Computed values

According to MACE-MPA-0 (machine-learned potential), triclinic Al$_3$SiCP$_2$N (P1, triclinic) has a ΔH$_f$ of -0.47 eV/atom.
At the derived from diffusion Monte Carlo on cohesion (with LDA's fixed nodes) and from the RPA on formation and cohesion (on r2SCAN's orbitals) level, B6As (Cmce) shows a cohesive energy missed by the RPA of 0.39 eV/atom.
According to r2SCAN+rVV10, Imma NiFe2O4(100) [spinel (110)] on P-43m Cu3TaSe4(110) has a work of interfacial separation of 1.26 J m-2, a shortest interfacial contact distance of 1.92 Å and an interfacial dipole of 0.55 eV.
According to DFT-LDA, a sheet of PbZnSeTe (two layers, parallel, Se over Zn) has a bilayer E$_{bind}$ per unit area of 0.195 J m-2.
At the HSE06 hybrid DFT level, trigonal Cr$_3$SCl$_7$ (P3m1, trigonal) shows a calculated bandgap of 3.18 eV.
At the r2SCAN with HSE06 band edges level, Ni$_{Mg}$ in orthorhombic ordered Mg$_{0.75}$Hg$_{0.25}$O (Cmmm, orthorhombic) (site 2a at 0 0 0, in equilibrium with the phases into which the crystal would decompose) shows an E$_{form}$ at the VBM (q = +2) of -1.96 eV.
At the r2SCAN meta-GGA level, monoclinic intermetallic Mg$_2$Rh$_3$Ga$_5$ (C2/c, monoclinic) shows an average net Bader charge per Mg atom of 1.60 e, an average net Bader charge per Rh atom of -1.18 e and an average net Bader charge per Ga atom of 0.07 e.
At the r2SCAN meta-GGA level, pure-silica chabazite (SiO$_2$) shows a bulk modulus of 68 GPa. Experimentally, SiO2 (amorphous) has a bulk modulus of 36 GPa (adiabatic).
According to r2SCAN+D3(BJ), monoclinic C$_6$HF$_2$N$_3$O$_6$ (C2, monoclinic) has a ΔH$_f$ of -0.28 eV/atom.
At the r2SCAN meta-GGA level, monoclinic TlLa$_2$NpO$_8$ (thallium lanthanum neptunium oxide) (P2/m, monoclinic) shows a calculated bandgap of 1.18 eV.
According to r2SCAN meta-GGA, GdCuAl (P-62m) has an Im ε$_{inter}$ at ħω = 0.5 eV of 41, an Im ε$_{inter}$ at ħω = 0.75 eV of 35, an Im ε$_{inter}$ at ħω = 1 eV of 39, an Im ε$_{inter}$ at ħω = 1.25 eV of 29, an Im ε$_{inter}$ at ħω = 1.5 eV of 28 and an Im ε$_{inter}$ at ħω = 2 eV of 21.
At the r2SCAN+rVV10 level, ZnAlNOF6 (C2/m) shows a calculated density of 3.17 g/cm³, a decomposition energy (negative if stable) of 3 meV atom⁻¹ and an E$_{coh}$ of 4.34 eV/atom.
According to r2SCAN meta-GGA, trigonal CrRbSe$_2$O$_8$ (P$\bar{3}$, trigonal) has a ΔH$_f$ of -1.33 eV/atom.
According to r2SCAN meta-GGA, tetragonal Rb$_2$SrCuF$_6$ (rubidium strontium copper fluoride) (I4/mmm, tetragonal) has a ΔH$_f$ of -2.99 eV/atom.
At the MACE-MPA-0 (machine-learned potential) level, tetragonal intermetallic CoVAl (I4mm, tetragonal) shows a ΔH$_f$ of -0.35 eV/atom.
At the r2SCAN+rVV10 level, rhombohedral Y$_2$InSe (yttrium indium selenide) (R$\bar{3}$m, rhombohedral) shows an average net Bader charge per Y atom of 1.61 e, an average net Bader charge per In atom of -1.63 e and an average net Bader charge per Se atom of -1.58 e.